Within r²SCAN+rVV10, amorphous Al-Zr-O (cation ratio Al:Zr = 60:40) (remark: a learned potential made the glass) is found to have a mass density of 4.254 g/cc, a modulus of elasticity of 151.442 GPa, a mean coordination of the cations of 5.373, an average bond length of 1.964 angstrom and an energy of formation from the elements of -3.402 eV per atom. A native O interstitial in monoclinic scandium sesquioxide was studied in DD-RSH-CAM, where its (2+/+) CTL above the VBM equals 1.54 eV, its (2+/+) CTL below the CBM equals 4.89 eV, its (+/0) CTL above the VBM equals 1.62 eV, its (+/0) CTL below the CBM equals 4.81 eV, its (0/2−) CTL above the VBM equals 3.19 eV and its (0/2−) CTL below the CBM equals 3.24 eV. LuAlSn [No. 187] was studied in PET-OMat-S (machine-learned potential), where its lowest optical phonon frequency at Γ (imaginary shown as negative) equals 57.01 cm-1. Pd6AuAl [P4/mmm] was studied in r2SCAN, where its EFG Vzz (Al) equals -0.41 ×10²¹ V/m², its Al quadrupolar asymmetry parameter ηQ equals 0.00, its absolute value of the nuclear quadrupole coupling constant of aluminum equals 1.46 MHz and its position of the highest-frequency peak in the aluminum NQR spectrum equals 0.437 MHz. The (010) face of Li₃MgCd₂Te₃Br₃ [No. 31] was studied in r2SCAN, where its surface formation energy equals 0.1 J/m^2. Within r²SCAN+rVV10, P4/mmm TaRu(111) on P-3m1 Rb2PtC2(10-10) is found to have a minimum interfacial distance of 1.99 angstrom and an interfacial dipole shift of 2.86 eV. Zr₄Sc₂C₃ [No. 12] was studied in PBEsol, where its lowest optical phonon frequency at Γ (imaginary shown as negative) equals 152.2 cm-1. SnGe5S2Te4 [Cm] was studied in r2SCAN, where its a equals 18.91 angstrom, its unit-cell parameter b equals 4.102 angstrom, its unit cell dimension c equals 8.738 angstrom, its ρ equals 5.458 g/cc, its ⟨dNN⟩ equals 2.689 angstrom and its cell angle beta (conventional cell) equals 108.5 deg. CaMg₃Ga₂ [No. 12] was studied in r2SCAN, where its ε1 at 633 nm equals -6.4 and its imaginary part of the relative permittivity at 633 nm equals 24. Within SevenNet-l3i5 (machine-learned potential), GaAl3As3Sb [Cm] (-0.5% biaxial strain in the (100) plane) is found to have a V/N of 25 A^3/atom. BaMgBiH [No. 129] was studied in HSE06, where its Debye temperature derived from elastic moduli equals 212.9 K. Within r²SCAN+rVV10, amorphous Hf-Mg-Al-O (cation ratio Hf:Mg:Al = 74:19:7) (remark: a learned potential made the glass) is found to have an ion-clamped dielectric constant of 4.09 and a static permittivity εs of 18.0. Conduction electrons in LaB₂O₄Cl [No. 2] was studied in r²SCAN+SOC (remark: The electrons are so heavy that they may hop rather than move in bands, which the calculation assumes), where its thermoelectric power at room temperature and a carrier density of 1e+18 cm⁻³ equals -874 μV/K, its thermoelectric power at room temperature and a carrier density of 1e+19 cm⁻³ equals -676 μV/K, its thermoelectric power at room temperature and a carrier density of 1e+20 cm⁻³ equals -478 μV/K and its thermoelectric power at room temperature and a carrier density of 1e+21 cm⁻³ equals -278 μV/K. Within AM05, SrBaO₄ [No. 12] is found to have a harmonic mean of the directional hole effective masses of 2.960 mₑ. Within r2SCAN, Cs3TbF6 [Fm-3m] (remark: has imaginary modes; without LO-TO splitting) is found to have a highest phonon wavenumber at q = 0 (without LO–TO splitting) of 500 cm-1. Ba₂Ga₄AlGe₃ [No. 115] was studied in r2SCAN, where its ε1 at 633 nm equals 5.0 and its imaginary part of the relative permittivity at 633 nm equals 23. Within TM, Y2MnGa3 [P63/mmc] is found to have a density of states N(E) averaged over approximately EF ± 0.4 eV of 0.686 states/eV per atom, a spin polarization near the Fermi level of -4.73 % and a largest atomic spin magnetic moment of 3.304 μ_B. Y₂ZnPdO₆ [No. 14] was studied in r²SCAN shifted to the HSE06 gap, where its refractive index at 589 nm at 49° to the c axis equals 2.50, its refractive index for 589 nm light polarised at an angle of 14° to the a-axis equals 2.53 and its refractive index along the b axis at 589 nm equals 2.58. Within r²SCAN+U shifted to the HSE06 gap, NiSnTaO₆ [No. 102] is found to have a refractive index in the long-wavelength limit of 2.61, an electronic dielectric constant of 6.82, a real part of the complex refractive index at 589 nm of 2.45, a birefringence Δn at long wavelengths of 0.430, an optical birefringence at 589 nm of 0.588 and a direct absorption onset at α = 1 μm⁻¹ of 1.72 eV. ZnIn2SnP4 [I-42m] was studied in HSE06+SOC, where its intrinsic a-axis thermopower at 900 K equals -454 μV/K and its intrinsic Seebeck coefficient along the c axis at 900 K equals -420 μV/K. Within PET-MAD-S 1.6 (machine-learned potential), InGa₃As₂Sb₂ [No. 160] (keeping the InAl₃As₂Sb₂ lattice) is found to have a lowest optical phonon frequency at Γ (imaginary shown as negative) of 39.81 cm-1. The (01-15) surface of Nb3Mo2B12 [R-3m] was studied in r2SCAN, where its WF equals 4.8 eV. K₂Cr₂TiSe₆ [No. 12] was studied in r²SCAN+rVV10, where its conduction-band density-of-states effective mass equals 4.3 mₑ, its electron effective density of states (Nc) at room temperature equals 2.2e+20 per cm³, its energy of the next same-spin conduction band above the lowest conduction band equals 0.02 eV, its E_CBM(opposite spin) − E_CBM equals 0.05 eV, its hole effective mass equals 0.95 mₑ and its m*_DOS,h equals 1.5 mₑ. Zr₆Zn₆N [No. 227] was studied in r2SCAN, where its fractional change in magnetic moment per fractional change in volume equals 5.28 and its modulus of hydrostatic compression equals 122 GPa.